Within PBE+U, HgFeO2 (space group Fddd) is found to have a unit cell volume (64 atoms) of 829.4 Å³.
wurtzite copper(I) hydride was studied in CHGNet 0.3.0 (machine-learned potential), where its unit cell volume equals 32.23 Å³, its number of atoms in the cell equals 4 and its volume per atom equals 8.057 Å³.
Within PET-OMat-S (machine-learned potential), sodium tantalum niobium sulfide (Na2TaNbS6) (space group No. 146) is found to have a unit cell volume (hexagonal axes, 30 atoms) of 701.4 Å³.
Within r2SCAN+rVV10, MnPt (platinum manganese) (space group No. 51) is found to have a unit cell volume of 59.31 Å³ and a number of formula units Z of 2.
C4NbSi3 (space group No. 156) was studied in GFN1-xTB (tight binding), where its unit cell volume (16 atoms) equals 190.9 Å³.
KO (dipotassium peroxide) (space group No. 189) was studied in DFT (LDA), where its unit cell volume equals 197.9 Å³, its number of atoms in the cell equals 12 and its volume per atom equals 16.49 Å³.
Within SevenNet-0+D3(BJ) (machine-learned potential), orthorhombic barium metagermanate is found to have a unit cell volume of 345.9 Å³ and a number of formula units Z of 4.
Within DFT-PBEsol, AlAs4BIn2 (space group No. 38) is found to have a unit cell volume (16 atoms) of 363.5 Å³.
Within vdW-DF-cx, cesium gold bromide (Cs2AuBr) (space group No. 225) is found to have a unit cell volume of 573.8 Å³, a number of formula units Z of 4 and a volume per atom of 35.86 Å³.
F14GeSiTl6 (space group No. 65) was studied in DFT-PBEsol, where its unit cell volume equals 733.5 Å³ and its number of formula units Z equals 2.
Within DFT-r2SCAN, Sn3GeO8 (space group P-4m2) is found to have a unit cell volume of 153.8 Å³ and a number of formula units Z of 1.
intermetallic RuRh3Al4 (space group No. 229) was studied in DFT-r2SCAN, where its unit cell volume equals 210.7 Å³, its number of formula units Z equals 2 and its volume per atom equals 13.17 Å³.
Cs2RbLu3O6 (space group Cmcm) was studied in DFT-HSE06, where its unit cell volume (Z = 4) equals 829.4 Å³ and its volume per atom equals 17.28 Å³.
Within DFT-PBEsol, TiMo (space group Fd-3m) is found to have a unit cell volume of 247.3 Å³ and a number of atoms in the cell of 16.
intermetallic Ru7Pt (space group No. 187) was studied in WC, where its unit cell volume equals 109.3 Å³ and its number of atoms in the cell equals 8.
titanium bismuth iron oxide (TiBiFe2O6) (space group No. 146) was studied in MACE-MPA-0 (machine-learned potential) (remark: not the ground state), where its unit cell volume (hexagonal axes) equals 366.2 Å³ and its number of atoms in the cell equals 30.
AgBN4Si4 (space group No. 215) was studied in DFT-HSE06, where its unit cell volume equals 289.5 Å³ and its number of formula units Z equals 1.
BiTlSeTe (space group P-6m2) was studied in r2SCAN+rVV10, where its unit cell volume equals 257.8 Å³, its number of formula units Z equals 2 and its volume per atom equals 32.22 Å³.
Within DFT-r2SCAN, cobalt nickel silicide (CoNi3Si2) (space group No. 187) is found to have a unit cell volume of 63.55 Å³ and a number of formula units Z of 1.
Within PET-OMAD-S (machine-learned potential), indium aluminum phosphide (InAlP2) (space group No. 12) is found to have a unit cell volume of 144.5 Å³ and a number of formula units Z of 2.
Within r2SCAN+rVV10, BiCaCoI4Sc2 (space group No. 160) is found to have a unit cell volume (hexagonal axes, Z = 3) of 857.5 Å³.
intermetallic Cr3CoRh4 (space group No. 139) was studied in DFT-r2SCAN, where its unit cell volume equals 212.2 Å³, its number of formula units Z equals 2 and its volume per atom equals 13.26 Å³.
Within PET-OMAD-S (machine-learned potential), AsB5N4 (space group No. 82) is found to have a unit cell volume of 144.6 Å³ and a number of formula units Z of 2.
Ag2BaSe2SnTe2 (space group No. 42) was studied in DFT-PBEsol, where its unit cell volume (32 atoms) equals 952.9 Å³.
W2MoSe6 (space group P-6m2) was studied in rev-vdW-DF2, where its unit cell volume equals 190.8 Å³ and its number of atoms in the cell equals 9.
intermetallic YPdAg4 (space group No. 216) was studied in optB86b-vdW, where its unit cell volume (Z = 4) equals 447.9 Å³.
intermetallic Sc3IrRuTl (space group No. 139) was studied in SG4, where its unit cell volume equals 436.8 Å³ and its number of formula units Z equals 4.
Within DFT-PBE, cobalt vanadium carbide (CoVC2) (space group No. 62) is found to have a unit cell volume of 130.2 Å³, a number of atoms in the cell of 16 and a volume per atom of 8.140 Å³.
Ca5S4Se (space group No. 139) was studied in PET-OMAD-S (machine-learned potential), where its unit cell volume equals 458.2 Å³ and its number of formula units Z equals 2.
wurtzite indium(III) nitride (space group No. 186) was studied in DFT-PBE, where its unit cell volume equals 64.37 Å³ and its number of formula units Z equals 2.
GaGeTe (gallium germanium telluride) (space group No. 166) was studied in r2SCAN+rVV10, where its unit cell volume (hexagonal axes) equals 499.9 Å³ and its number of atoms in the cell equals 18.
intermetallic LaAg4Al2 (space group No. 139) was studied in rMS-RPBEl, where its unit cell volume equals 270.0 Å³, its number of atoms in the cell equals 14 and its volume per atom equals 19.29 Å³.